Y3Sn (Pm-3m) | DFT (r2SCAN) | excess of the states just below the Fermi level over those just above: 9 % | density of states on the side that has fewer: 0.61 per eV per atom